Simulation summary

| compound | space group | theory | energy above hull [meV/atom] | cohesive energy [eV/atom] | density [g/cm³] |
|---|---|---|---|---|---|
| Cs3KSe4 | Immm | r2SCAN+rVV10 | 76 | 2.84 | 3.76 |
| C12H14N2O5 | P-1 | r2SCAN+rVV10 | 157 | 4.92 | 1.53 |